Calculated properties

tetragonal AlNi5Mg2B2 (P4/mbm) by r2SCAN → convex hull distance ΔE_hull 9 meV atom⁻¹, E_coh 4.66 eV/atom, electronic density of states at the Fermi level N(EF) 0.52 per eV per atom, bare electronic specific heat coefficient γ 12.2 mJ/(mol K²), ρ 5.94 g cm⁻³
monoclinic MgY2La8 (C2/m) by r2SCAN → convex hull distance ΔE_hull 70 meV atom⁻¹, E_coh 3.72 eV/atom, electronic density of states at the Fermi level N(EF) 1.34 per eV per atom, bare electronic specific heat coefficient γ 34.8 mJ/(mol K²), ρ 5.49 g cm⁻³
hexagonal Ni2Co4Y3 (P-6m2) by r2SCAN → convex hull distance ΔE_hull 75 meV atom⁻¹, E_coh 4.66 eV/atom, electronic density of states at the Fermi level N(EF) 0.67 per eV per atom, bare electronic specific heat coefficient γ 14.31 mJ/(mol K²), ρ 6.55 g cm⁻³
NaCu6Se4 (R-3m) by r2SCAN → convex hull distance ΔE_hull 43 meV atom⁻¹, E_coh 3.44 eV/atom, electronic density of states at the Fermi level N(EF) 0.34 per eV per atom, bare electronic specific heat coefficient γ 8.8 mJ/(mol K²), ρ 6.16 g cm⁻³